Computed values

Sr3Fe2O5 (space group Immm, orthorhombic) | PBEsol+DMFT at 600 K | share of the density of states projected onto magnetic ions at the poorer edge of that gap 73 %